Task: estimate the r²SCAN result for Bi$_{12}$NbO$_{20}$ (space group I23).
Answer: bulk modulus 54 GPa